DFT results

formula, space group, functional, V/N [Å³/atom]
ZnCuAuAg, Pmmm, r²SCAN, 15